First-principles data

We ran r²SCAN on MnCaAs in P4/nmm (remark: the magnetic order is undecided) and found that its net moment per formula unit is 4.00 μB.
We ran r²SCAN on Ru$_2$YbGe$_2$ in I4/mmm and found that its net moment per formula unit is 0.00 μB.
When PaMnLi$_2$Se$_4$ in I$\bar{4}$m2 is calculated with r²SCAN, the net moment per formula unit is 0.00 μB.
When Y3Ag4Ge4 in Immm is calculated with r²SCAN, the net moment per formula unit is 0.00 μB.
When Li2Nd2CS2 in R-3m is calculated with PBE (remark: 4f moments left out), the net moment per formula unit is 0.00 μB.
When Sn$_2$CuLi in P$\bar{3}$m1 is calculated with r²SCAN, the net moment per formula unit is 0.00 μB.
When Sn$_2$Hf$_5$ in Cmcm is calculated with r2SCAN+rVV10, the net moment per formula unit is 0.00 μB.
We ran r2SCAN+rVV10 on CdTeI in C2/m and found that its net moment per formula unit is 0.00 μB.
We ran mBEEF on Ni2AuCu in C2/m (remark: another spin order may be lower) and found that its net moment per formula unit is 1.29 μB.
We ran r²SCAN on V3B4As in P-6m2 and found that its net moment per formula unit is 0.00 μB.
When RbCoO2 in Pca21 is calculated with r2SCAN+U, the net moment per formula unit is 0.00 μB.
When FeRbO$_6$Cl in P312 is calculated with TM (remark: another spin order may be lower), the net moment per formula unit is 2.00 μB.
We ran LDA on Co$_2$Pu in Fd$\bar{3}$m (remark: doubtful) and found that its net moment per formula unit is 3.51 μB.
We ran r²SCAN on Cu$_2$BaO$_2$ in Pna2$_1$ and found that its net moment per formula unit is 0.00 μB.
We ran HSE06 on molybdenum diarsenide (MoAs$_2$) in Pa$\bar{3}$ (remark: another spin order may be lower) and found that its net moment per formula unit is 2.23 μB.
We ran HSE12s on Pu$_2$O$_2$Te in P$\bar{3}$m1 (remark: another spin order may be lower) and found that its net moment per formula unit is 10.0 μB.